monoclinic SnSi5N8 in Pm was studied in LDA, where its unit-cell volume equals 154.9 Å³ and its number of formula units Z equals 1.
orthorhombic SrZn2AlSi in Imm2 was studied in PET-OMat-S (machine-learned potential), where its unit-cell volume equals 200.3 Å³ and its number of formula units Z equals 2.
orthorhombic DyMnO3 in Pnma was studied in r²SCAN, where its unit-cell volume (Z = 4) equals 224.4 Å³ and its volume per atom equals 11.22 Å³.
monoclinic RbLiRe2O8 in C2/m was studied in r²SCAN, where its unit-cell volume equals 418.1 Å³ and its number of atoms in the cell equals 24.
Within PBEsol, orthorhombic SrCaIr2Fe2Ge4 in C222 is found to have a unit-cell volume of 348.0 Å³ and a number of formula units Z of 2.
monoclinic Sc4GeO8 in C2/m was studied in PBEsol, where its unit-cell volume (Z = 2) equals 309.0 Å³.
GaAs in P42/mnm was studied in PET-OMat-S (machine-learned potential), where its unit-cell volume equals 201.4 Å³ and its number of atoms in the cell equals 8.
monoclinic Sr3P2F in C2/c was studied in r2SCAN+rVV10, where its unit-cell volume (Z = 8) equals 1256 Å³ and its volume per atom equals 26.16 Å³.
Within r²SCAN, rhombohedral GaSi2P in R3m is found to have a unit-cell volume (hexagonal axes) of 485.5 Å³, a number of atoms in the cell of 24 and a volume per atom of 20.23 Å³.
Within r²SCAN, dolomite-type CaSn(BO3)2 is found to have a unit-cell volume (hexagonal axes, 30 atoms) of 330.3 Å³.
cubic V12Ga2SiGe in Fm-3 was studied in PET-OMat-S (machine-learned potential), where its unit-cell volume (64 atoms) equals 864.1 Å³.
ScAlN2 in Pmn21 was studied in r²SCAN, where its unit-cell volume (8 atoms) equals 95.38 Å³.
Within optB86b-vdW, tetragonal NbP in I41md is found to have a unit-cell volume of 128.0 Å³ and a number of formula units Z of 4.
Within MACE-MPA-0+D3(BJ) (machine-learned potential), tetragonal NaLaHf2O6 in I-42m is found to have a unit-cell volume (Z = 2) of 264.9 Å³.
Within r²SCAN, hexagonal RaBe3O4 in P-62c is found to have a unit-cell volume (Z = 2) of 179.2 Å³.
Within PBE+D3(BJ), In2Ga2AsBi3 in R3m is found to have a unit-cell volume (hexagonal axes) of 794.1 Å³, a number of formula units Z of 3 and a volume per atom of 33.09 Å³.
Within LDA, hexagonal CsLiTe in P-6m2 is found to have a unit-cell volume (Z = 1) of 103.1 Å³ and a volume per atom of 34.38 Å³.
tetragonal KInTe2 in I-4m2 was studied in r2SCAN+rVV10, where its unit-cell volume equals 286.7 Å³ and its number of atoms in the cell equals 8.
monoclinic SnSi3S8 in C2 was studied in PET-OMat-S (machine-learned potential), where its unit-cell volume equals 601.4 Å³, its number of atoms in the cell equals 24 and its volume per atom equals 25.06 Å³.
rhombohedral Ga7NP3Sb3 in R3m was studied in PBEsol, where its unit-cell volume (hexagonal axes, 42 atoms) equals 934.4 Å³.
trigonal Bi4MgTe7 in P-3m1 was studied in r2SCAN+rVV10, where its unit-cell volume (Z = 1) equals 403.0 Å³.
cubic Mg in Fm-3m was studied in PBEsol, where its unit-cell volume (4 atoms) equals 90.81 Å³.
Within PET-OMAD-S (machine-learned potential), hexagonal Mg3Ir in P63/mmc is found to have a unit-cell volume of 136.3 Å³, a number of formula units Z of 2 and a volume per atom of 17.03 Å³.
Within r2SCAN+rVV10, rhombohedral PbBi6Te10 in R-3m is found to have a unit-cell volume (hexagonal axes) of 1779 Å³ and a number of atoms in the cell of 51.